DFT results

r2SCAN run on Ir4Zn3Si in Im-3m finished: majority-minus-minority spin polarisation of the current = 0.00 %, lowest Drude plasma frequency in any crystal direction = 6.02 eV, largest principal plasma frequency = 6.02 eV, ρ × λ = 12.2 10⁻¹⁶ Ω m², (ρλ)_min (best transport axis) = 12.2 10⁻¹⁶ Ω m², resistivity times electron mean free path along the axis where the product is largest = 12.2 10⁻¹⁶ Ω m²